Computed values

Ba2TiSnO6 (Fm-3m), Al on Sn's site; HSE06 hybrid DFT; (1+/2+) double donor level above the valence band: 0.28 eV; (1+/2+) double donor level below the conduction band: 4.20 eV; (1−/1+) transition level above the valence band: 1.04 eV; (1−/1+) transition level below the conduction band: 3.45 eV
rubidium gallium hafnium oxide RbGaHf2O6 (P4/mmm); r2SCAN meta-GGA; lattice parameter a: 5.970 Å; unit-cell edge length c: 4.044 Å; ρ: 7.007 g/cm^3; avg. NN distance r_NN: 2.063 Å; min. Ga–1NN distance: 1.912 Å; maximum first-shell bond length around gallium: 1.912 Å
Sc2Pt2Au intermetallic (P4/mbm); r2SCAN meta-GGA; calculated energy gap including spin-orbit interaction: 0.00 eV
V3Mn2Ru (P4/mmm), (001) surface, ending in half a plane of Ru over V; r2SCAN meta-GGA; work function Φ: 3.71 eV
C4H4Li2O6 (P21/c); r2SCAN+rVV10; calculated E_g^dir: 4.90 eV
Hg3BeTe4 (P-43m); r2SCAN+rVV10; modulus of elasticity in shear: 17 GPa; Young's modulus E: 46 GPa
rubidium vanadium chloride Rb2VCl6 (Immm); r2SCAN+SOC; V orbital moment for magnetization along the a axis: -0.006 Bohr magnetons; orbital moment of V for c-axis magnetisation: -0.030 Bohr magnetons
Ta3B2 (100) on a WN (10-10) substrate; r2SCAN+rVV10; ideal work of separation: 3.35 J m⁻²; closest atomic contact across the interface: 2.00 Å; work function difference (Ta3B2 minus WN): -0.78 eV
α-CdCrO4, evaluated at temperature T = 600 K; r2SCAN meta-GGA; frequency ω at which the normalized cumulative κ_L reaches 50%: 47 1/cm; frequency ω at which the normalized cumulative κ_L reaches 90%: 178 1/cm
magnesium indium selenide Mg2In2Se5 (P-3m1), indium self-interstitial; HSE06 hybrid DFT; (1+/3+) transition level above the valence band: 1.02 eV; (1+/3+) transition level below the conduction band: 0.43 eV; (0/1+) donor level above the valence band: 1.43 eV; (0/1+) donor level below the conduction band: 0.01 eV
BiSb3Te6 (R-3m), antisite tellurium on the antimony sublattice; r2SCAN+rVV10 with HSE06 band edges (remark: further charges may be stable); 0–0 transition energy for hole capture starting from charge state -1: 0.36 eV; lattice relaxation energy for hole capture by the -1 charge state: 0.11 eV; average phonon energy for hole capture in charge state -1: 11 meV; lower bound on the Huang–Rhys factor S for hole capture in charge state -1: 10.5; classical barrier ΔE_b for non-radiative hole capture in the -1 charge state: 0.13 eV; peak emission energy E_em for hole capture at charge -1 (if radiative): 0.25 eV
Cu3In2Bi (Amm2); WC; mean density of states in a window of roughly ±0.2 eV centred on E_F: 0.352 states/eV per atom